{"compound": "n = 2 Ruddlesden–Popper Sr3Ti2O7", "method": "r2SCAN", "unit cell volume [Å³]": 311.4, "number of atoms in the cell": 24, "volume per atom [Å³]": 12.97}
{"compound": "tetragonal Y5NiTe4", "space_group": "I4/m, #87", "method": "MACE-MPA-0 (machine-learned potential)", "volume of the unit cell (Z = 2) [Å³]": 567.5}
{"compound": "Mo2SSeTe2", "space_group": "C2/m", "method": "r2SCAN+D3(BJ)", "unit cell volume (24 atoms) [Å³]": 533.1}
{"compound": "orthorhombic Li9BiSb2", "space_group": "Immm, #71", "method": "r2SCAN", "cell volume [Å³]": 430.5, "number of atoms in the cell": 24}
{"compound": "orthorhombic RbBa2I5", "space_group": "Cmcm, #63", "method": "PBE", "volume of the conventional unit cell [Å³]": 2044, "number of atoms in the cell": 32}
{"compound": "orthorhombic NaIn(TeO3)2", "space_group": "Pbca, #61", "method": "PBE", "cell volume V [Å³]": 1261, "number of atoms in the cell": 80, "volume per atom [Å³]": 15.76}
{"compound": "monoclinic BaI2O6", "space_group": "C2/c, #15", "method": "HSE06", "cell volume V [Å³]": 688.3, "number of atoms in the cell": 36}
{"compound": "trigonal MgZn2Se2Te", "space_group": "P3m1, #156", "method": "PET-OMAD-S (machine-learned potential)", "unit-cell volume (6 atoms) [Å³]": 153.3, "volume per atom [Å³]": 25.55}